DFT results

Within r2SCAN+rVV10, orthorhombic CsCuO (110) with a tetragonal AlInP$_2$ (100) [zincblende (110)] overlayer is found to have an interface separation energy of 0.58 J/m2, a smallest cross-interface atomic separation of 1.78 Å and an interfacial dipole energy of 2.69 eV.
Within PET-OMAD-S (machine-learned potential), L10 IrNb (+0.8% biaxial strain parallel to (110)) is found to have a strain energy per atom of 1.761 meV atom⁻¹ and a half-trace of the in-plane stress tensor (compression negative) of 2.135 GPa.
Zr2CoZn (Amm2) was studied in DFT-r2SCAN, where its Fermi-level DOS projected onto Zr 4d orbitals (per eV per Zr atom) equals 1.12, its Fermi-level DOS projected onto Co 3d orbitals (per eV per Co atom) equals 0.56 and its Fermi-level DOS projected onto Zn 3d orbitals (per eV per Zn atom) equals 0.030.
Within r2SCAN with HSE06 band edges, CrTi on an a-HfSiO$_4$ substrate (remark: a learned potential made the glass; doubtful) is found to have a p-type Schottky barrier of 4.657 eV.
Within r2SCAN+rVV10, monoclinic Ir$_3$Cs$_8$O$_8$ (C2/m, No. 12) is found to have a total spin moment M$_{spin}$ with spin–orbit coupling (SOC) of 1.04 μB per formula unit.
A $\mathrm{W_{Nb}}$ center in B-Nb$_2$O$_5$ (C2/c, No. 15) was studied in r2SCAN with HSE06 band edges (remark: further charges may be stable), where its unpaired electron count at charge +1 equals 0.00 and its unpaired electron count at charge 0 equals 1.
Within r2SCAN+rVV10, La4AuAsTe2 (P2/m) is found to have an E$_f$ of -1.57 eV atom⁻¹.
Tl (0001)/ML GaTe was studied in r2SCAN+rVV10, where its unrelaxed separation energy per unit area equals 0.387 J/m2, its interlayer distance equals 3.297 Å and its WF of the contact equals 3.570 eV.
Ga2Se2S (Cc) was studied in DFT-r2SCAN, where its elastic modulus c$_{44}$ equals 22.6 GPa, its elastic modulus c$_{55}$ equals 21.5 GPa, its elastic modulus c$_{66}$ equals 22.8 GPa, its elastic modulus c$_{15}$ equals -3.9 GPa, its elastic modulus c$_{25}$ equals 0.2 GPa and its elastic modulus c$_{35}$ equals -5.6 GPa.
monoclinic Al$_3$Pt$_{17}$Fe$_{10}$ (P2/m, No. 10) was studied in DFT-r2SCAN, where its mass density equals 15.36 g/cc, its atomization energy per atom equals 5.58 eV atom⁻¹ and its electronic DOS g(E$_F$) equals 0.432 per eV per atom.
trigonal B$_3$PAsSb (P3m1, No. 156) was studied in SCAN, where its computed minimum direct band gap equals 1.750 eV.
monoclinic Ni(H$_2$PO$_2$)$_2$·6H$_2$O (C2/c, No. 15) was studied in r2SCAN+rVV10, where its m(Ni) equals 1.71 μ_B.